Simulation summary

* Al3N2P (Imm2): r2SCAN meta-GGA unit cell volume (Z = 2) 156.8 Å³
* antifluorite Li2Se: AM05 volume of the conventional unit cell (Z = 4) 215.1 Å³, volume per atom 17.92 Å³
* CaBe31Te32 (P-43m): r2SCAN meta-GGA volume of the conventional unit cell (64 atoms) 1489 Å³
* Ba3LaScS6 (#167): r2SCAN+rVV10 unit-cell volume (hexagonal axes) 1798 Å³, number of atoms in the cell 66, volume per atom 27.25 Å³
* NbCoGe (#62): DFT (PBEsol) cell volume (Z = 4) 164.9 Å³
* LiMgCd (I4mm): r2SCAN meta-GGA unit cell volume (6 atoms) 115.8 Å³
* LaScAl2 (P4/mmm): PET-OMat-S (machine-learned potential) unit cell volume 92.76 Å³, number of atoms in the cell 4
* hcp Li (P63/mmc): DFT (PBEsol) cell volume V 40.36 Å³, number of atoms in the cell 2
* Pb2Hg3SeTe4 (#71): DFT (PBEsol) unit-cell volume 573.9 Å³, number of atoms in the cell 20
* In2ZrI6 (#87): optB86b-vdW volume of the unit cell 695.7 Å³, number of atoms in the cell 18
* Ca3In2P4 (Pnnm): r2SCAN meta-GGA conventional cell volume (Z = 2) 431.8 Å³, volume per atom 23.99 Å³
* Ta3CN2 (#44): DFT (PBEsol) cell volume V 275.6 Å³, number of formula units Z 4
* SrRhAsF (#129): r2SCAN meta-GGA unit cell volume (8 atoms) 147.3 Å³
* ZnO (P42/mnm): r2SCAN meta-GGA unit cell volume 98.75 Å³, number of formula units Z 4, volume per atom 12.34 Å³
* Ti3MoCo2 (#42): PET-OMat-S (machine-learned potential) unit cell volume (24 atoms) 344.2 Å³
* CsCl-type InRh (#221): CHGNet 0.3.0 (machine-learned potential) conventional cell volume (2 atoms) 34.20 Å³
* SbP3Se9 (Cc): r2SCAN+rVV10 volume of the conventional unit cell 1557 Å³, number of formula units Z 4
* Al2CoNi (#123): EAM (force field) volume of the unit cell (Z = 1) 52.75 Å³
* Cs2SrMnBr6 (#225): MS0 unit cell volume (40 atoms) 1475 Å³
* SrAgSF (#129): r2SCAN meta-GGA cell volume (8 atoms) 150.7 Å³
* Cs3WH7 (#42): r2SCAN meta-GGA volume of the unit cell 836.0 Å³, number of formula units Z 4
* Ca2MgTe3 (#164): WC volume of the conventional unit cell (Z = 1) 176.4 Å³
* Sn2CdBi2 (#139): HSE06 hybrid DFT unit cell volume (10 atoms) 300.8 Å³, volume per atom 30.08 Å³
* In4AsSe (#164): r2SCAN+rVV10 unit cell volume (6 atoms) 153.9 Å³, volume per atom 25.65 Å³
* WMoSSe3 (Cm): r2SCAN+D3(BJ) unit cell volume 477.8 Å³, number of formula units Z 4
* Ag2HgPbSTe3 (#8): r2SCAN meta-GGA unit cell volume 515.3 Å³, number of atoms in the cell 16
* ScZr2Ni3 (#123): r2SCAN meta-GGA unit-cell volume (Z = 1) 96.90 Å³
* zinc-blende ZnS (#216): Stillinger-Weber (force field) unit cell volume 158.0 Å³, number of atoms in the cell 8
* Mg2Cd2Zn2TeSe5 (#6): DFT (PBEsol) conventional cell volume (Z = 1) 318.4 Å³
* Y2Ag2Se3S (Cm): mBEEF cell volume 416.6 Å³, number of atoms in the cell 16, volume per atom 26.03 Å³
* Pd4BiP (#8): r2SCAN meta-GGA cell volume V (24 atoms) 412.7 Å³, volume per atom 17.20 Å³
* PbCdTeO6 (#149): r2SCAN meta-GGA unit-cell volume (9 atoms) 121.2 Å³